[DFT (r2SCAN)] fluorite-type NiSi2, diffusion of interstitial H (remark: The final single points moved r2SCAN's barrier by +0.24 eV, so it depends on the k-points, or on which electronic state a run finds): ΔE_m for 3D migration = 0.31 eV
[DFT (r2SCAN)] Sc4RhIr3 (I4/mmm, tetragonal): free-carrier plasma frequency = 3.34 eV, √⟨v_F²⟩ = 5.51 ×10⁵ m/s, electrical resistivity times electron MFP = 27.3 ×10⁻¹⁶ Ω m², lowest Drude plasma frequency = 3.25 eV, highest plasma frequency ω_p in any direction = 3.53 eV, best-axis ρλ = 26.0 ×10⁻¹⁶ Ω m²
[DFT (PBEsol)] VPd2Pt (P4/mmm, tetragonal), under biaxial strain of -2.4% in the (100) plane, other dimensions fixed (remark: without LO-TO splitting): highest phonon wavenumber at q = 0 (without LO–TO splitting) = 248 cm^-1
[DFT (r2SCAN)] AgAu5Zn4 (P4/mmm): bulk modulus B_0 = 133 GPa
[DFT (r2SCAN)] In2AlPSb2 (Cm, monoclinic): a-axis length = 14.47 Å, b-axis length = 4.361 Å, length of lattice vector c = 12.38 Å
[DFT (r2SCAN)] Fe3Co4Pt (P4/mmm, tetragonal): interband ε_2 at 0.5 eV = 56, interband ε_2 at 0.75 eV = 45, interband ε_2 at 1 eV = 29, interband ε_2 at 1.25 eV = 29, interband ε_2 at 1.5 eV = 27, interband ε_2 at 2 eV = 21
[DFT (r2SCAN)] HgVTeO6 (C2/c): elastic tensor component C11 = 182 GPa, elastic tensor component C12 = 91.5 GPa, elastic tensor component C13 = 26.7 GPa, elastic tensor component C22 = 199 GPa, elastic tensor component C23 = 21.1 GPa, elastic tensor component C33 = 65.4 GPa
[r2SCAN+rVV10 with HSE06 band edges] Pm-3m BaSnO3(100) covered by P4_2/mnm MgSb2O6(100): valence band offset ΔE_v (positive if lower in BaSnO3) = -0.540 eV, conduction band offset ΔE_c (positive if lower in BaSnO3) = 0.148 eV
[r2SCAN+U] CuAuF6 (P2_1/c, monoclinic): cell volume per atom = 13.3 Å3/atom
[hybrid DFT (HSE06)] Li2SnS2Se (Cmc2_1, orthorhombic): a-axis length = 12.16 Å, b-axis length = 7.011 Å, length of lattice vector c = 6.578 Å, ρ = 3.264 g/cm³, average nearest-neighbor distance ⟨d_NN⟩ = 2.411 Å, average distance between Sn and its 4 nearest neighbours = 2.468 Å
[hybrid DFT (HSE06)] GaBF4 (Pnma): calculated band-gap energy = 6.14 eV
[r2SCAN with the coupling to phonons] AlZr3N2 (P6_3/mmc, hexagonal): r2SCAN Sommerfeld coefficient = 7.82 mJ/(mol K²)
[r2SCAN+U+rVV10] CsMgCo2Br8 (P-1, triclinic): average Bader charge of Cs = 0.86 e, average Bader charge of Mg = 1.72 e, average Bader charge of Co = 1.11 e, average Bader charge of Br = -0.60 e
[DFT (r2SCAN)] ordered Zr0.75Ti0.25N(100) (Pm-3m, cubic), ZrTiN2 termination above Zr2N2: vacuum work function = 2.38 eV
[DFT (r2SCAN)] NaSr2IO6 (P21/c), at 300 K: phononic part of the thermal conductivity for heat flow along the crystallographic a axis = 2.0 W/mK, lattice thermal conductivity along [010] = 1.7 W/mK, phonon thermal conductivity parallel to c = 2.2 W/mK
[MACE-MPA-0 (machine-learned potential)] ordered CdS0.75Se0.25 (I4/mmm, tetragonal), uniaxially strained by -2% along [100]: frequency of the lowest Γ-point optical mode (negative values denote imaginary frequencies) = 40.27 cm^-1
[DFT (r2SCAN)] MoCoB(100) (Pnma, orthorhombic), Mo termination above Mo: vacuum work function = 4.49 eV
[rVV10] α-SnSe, [010]–[100] shear strain: +4.5%: frequency of the lowest Γ-point optical mode (negative values denote imaginary frequencies) = 23.22 cm^-1
[r2SCAN + SOC] RuZn2 (I41/amd): spin contribution to the magnetization = 0.27 T
[DFT (r2SCAN)] Ag2Sc2GeO6 (C2/m, monoclinic): formation energy relative to the convex hull = 88 meV/atom, crystal binding energy relative to isolated atoms = 5.38 eV per atom, ρ = 5.11 g/cm³
[r2SCAN+rVV10] Al0.61Si0.39O1.071N0.416 glass (remark: a learned potential made the glass): mass density = 2.993 g/cm³, Young's modulus E = 160.081 GPa, mean coordination of the cations = 4.297, mean bond length ⟨d⟩ = 1.779 Å, formation energy E_f = -2.520 eV per atom
[r2SCAN+U] Na2BaCoV2O8 (P-3, trigonal): highest phonon frequency ω_max = 950 cm^-1, highest zone-center longitudinal optical phonon frequency = 943 cm^-1, phonon band center = 342 cm^-1, equivalent Debye temperature for the first phonon frequency moment = 657 K, max. phononic bandgap width = 349 cm^-1, zero-point energy = 63.7 meV/atom
[DFT (r2SCAN)] ordered ScMg0.5Zn0.5Rh2 (R-3m, rhombohedral): volume-normalised absorption cross-section of a small spherical particle in water over 400–700 nm = 20 μm²/μm³, volume-normalised absorption cross-section of a small spherical particle in water over 700–1350 nm = 6.0 μm²/μm³
[rSCAN] Sc3ZnAl2 (P4/mmm, tetragonal), biaxially strained by -1.5% in the (110) plane: D(E) averaged from about 0.2 eV below to about 0.2 eV above E_F = 0.496 states/eV per atom